formula	space group	theory	result
(NO2)Zr4(NO3)(PO4)(SO4)F11	P1	HSEsol	unit cell volume (Z = 1) 645.4 Å³
Cu3AsSe4	I-42m	hybrid DFT (HSE06)	unit cell volume 346.4 Å³; number of atoms in the cell 16
ordered Mg0.5Hg0.5Te	R3m	DFT (r2SCAN)	unit cell volume (hexagonal axes) 415.3 Å³; number of atoms in the cell 12
CuZr3S6	Cm	DFT (r2SCAN)	unit cell volume (40 atoms) 827.6 Å³; volume per atom 20.69 Å³
LiCaN	P42/mmc	DFT-PBEsol	unit cell volume (Z = 2) 90.23 Å³
ordered Cs0.5Rb0.5HI2	I422	DFT-PBEsol	unit cell volume 620.3 Å³; number of atoms in the cell 16
InAu2SnBi	C2/m	MACE-MPA-0 (machine-learned potential)	unit cell volume (Z = 4) 522.5 Å³
KCdAs	P4/nmm	DFT-PBEsol	unit cell volume 161.0 Å³; number of atoms in the cell 6; volume per atom 26.84 Å³
CsCl-type ZrRu	-	DFT-PBE	unit cell volume (Z = 1) 35.09 Å³
Ca2CrVO6	P2_1/c	r2SCAN+U	unit cell volume (Z = 2) 212.6 Å³
Ba2HfOS3	Immm	AM05	unit cell volume 331.5 Å³; number of atoms in the cell 14
Lu3O4Br	P4/mmm	DFT-PBEsol	unit cell volume 127.2 Å³; number of formula units Z 1
ZnGeN2	P2_1/c	PET-OMat-S (machine-learned potential)	unit cell volume (Z = 4) 198.2 Å³; volume per atom 12.39 Å³
Na4AlNH4	Cmc2_1	r2SCAN+rVV10	unit cell volume (Z = 8) 1045 Å³
Pb3Zn4S5Se2	R3m	DFT (r2SCAN)	unit cell volume (hexagonal axes) 1082 Å³; number of formula units Z 3
Pb2Bi	P-3m1	optB86b-vdW	unit cell volume (3 atoms) 92.94 Å³; volume per atom 30.98 Å³
NbP	I4_1md	DFT-PBE	unit cell volume 127.8 Å³; number of formula units Z 4
BaPd2AsSb	Fmmm	DFT (r2SCAN)	unit cell volume (Z = 8) 921.5 Å³
anticotunnite Na2S	-	vdW-DF-cx	unit cell volume 258.8 Å³; number of atoms in the cell 12
hexagonal YMnO3	P6_3cm	DFT-PBEsol	unit cell volume (Z = 6) 362.1 Å³; volume per atom 12.07 Å³
Mo4Cr	I4/m	DFT-PBEsol	unit cell volume (10 atoms) 145.6 Å³
Sc2Mn3Ge	Ama2	DFT (r2SCAN)	unit cell volume (24 atoms) 402.7 Å³
HgPb2Sn2Te5	Imm2	DFT (r2SCAN)	unit cell volume 649.2 Å³; number of formula units Z 2
Na7O3(OH)	R3m	DFT (r2SCAN)	unit cell volume (hexagonal axes) 498.6 Å³; number of atoms in the cell 36